When Zr3Ru4Bi in P4/mmm is calculated with r2SCAN+rVV10, the conventional cell volume (8 atoms) is 141.8 Å³ and the volume per atom is 17.72 Å³.